{"formula": "Bi(TeO3)F", "sg": "Pca21", "xc": "r2SCAN", "powder d_eff [pm/V]": 3.37, "largest second-harmonic generation d coefficient for all-parallel polarisations [pm/V]": 5.85, "Miller δ [pm/V]": 0.072}
{"formula": "triclinic Lu3O24Y13", "sg": "#1", "xc": "r2SCAN", "powder d_eff [pm/V]": 0.06, "largest second-harmonic generation d coefficient for all-parallel polarisations [pm/V]": 0.09, "Miller δ [pm/V]": 0.003}
{"formula": "rhombohedral Mg2STe", "sg": "#160", "xc": "r2SCAN", "powder d_eff [pm/V]": 3.76, "largest second-harmonic generation d coefficient for all-parallel polarisations [pm/V]": 5.15, "Miller δ [pm/V]": 0.088}
{"formula": "Cs2HgI4", "sg": "P21/m", "xc": "r²SCAN+rVV10", "powder d_eff [pm/V]": 0.00, "largest second-harmonic generation d coefficient for all-parallel polarisations [pm/V]": 0.00}
{"formula": "tetragonal copper zinc silicon selenide", "sg": "#82", "xc": "r2SCAN", "powder d_eff [pm/V]": 29.5, "largest second-harmonic generation d coefficient for all-parallel polarisations [pm/V]": 40.3, "Miller δ [pm/V]": 0.074}
{"formula": "orthorhombic AsO5P", "sg": "#19", "xc": "r2SCAN", "powder d_eff [pm/V]": 0.24, "largest second-harmonic generation d coefficient for all-parallel polarisations [pm/V]": 0.32, "Miller δ [pm/V]": 0.026}
{"formula": "trigonal CaGeO6Se", "sg": "#149", "xc": "r2SCAN", "powder d_eff [pm/V]": 0.87, "largest second-harmonic generation d coefficient for all-parallel polarisations [pm/V]": 1.26, "Miller δ [pm/V]": 0.063}
{"formula": "orthorhombic lithium aluminum selenide", "sg": "#33", "xc": "r2SCAN", "powder d_eff [pm/V]": 3.45, "largest second-harmonic generation d coefficient for all-parallel polarisations [pm/V]": 5.58, "Miller δ [pm/V]": 0.077}
{"formula": "triclinic LiAlSi2O6·H2O", "sg": "#1", "xc": "r2SCAN", "powder d_eff [pm/V]": 0.19, "largest second-harmonic generation d coefficient for all-parallel polarisations [pm/V]": 0.42, "Miller δ [pm/V]": 0.086}
{"formula": "defect chalcopyrite HgIn2Te4", "sg": "I-4", "xc": "r2SCAN", "powder d_eff [pm/V]": 123, "largest second-harmonic generation d coefficient for all-parallel polarisations [pm/V]": 168, "Miller δ [pm/V]": 0.186}
{"formula": "orthorhombic potassium beryllium phosphate", "sg": "#33", "xc": "r2SCAN", "powder d_eff [pm/V]": 0.36, "largest second-harmonic generation d coefficient for all-parallel polarisations [pm/V]": 0.56, "Miller δ [pm/V]": 0.132}
{"formula": "rhombohedral BiIn2O6Sc", "sg": "#146", "xc": "r2SCAN", "powder d_eff [pm/V]": 1.05, "largest second-harmonic generation d coefficient for all-parallel polarisations [pm/V]": 1.53, "Miller δ [pm/V]": 0.016}
{"formula": "monoclinic MoO7TeZn2", "sg": "#4", "xc": "r2SCAN", "powder d_eff [pm/V]": 0.91, "largest second-harmonic generation d coefficient for all-parallel polarisations [pm/V]": 1.61, "Miller δ [pm/V]": 0.041}
{"formula": "Pr(HCO2)3", "sg": "R3m", "xc": "r2SCAN", "powder d_eff [pm/V]": 1.72, "largest second-harmonic generation d coefficient for all-parallel polarisations [pm/V]": 2.47, "Miller δ [pm/V]": 0.247}
{"formula": "Zn3In2Te6", "sg": "R3", "xc": "r2SCAN", "powder d_eff [pm/V]": 52.6, "largest second-harmonic generation d coefficient for all-parallel polarisations [pm/V]": 122, "Miller δ [pm/V]": 0.130}
{"formula": "orthorhombic Ba2O5ScY", "sg": "#36", "xc": "r2SCAN", "powder d_eff [pm/V]": 1.87, "largest second-harmonic generation d coefficient for all-parallel polarisations [pm/V]": 3.09, "Miller δ [pm/V]": 0.073}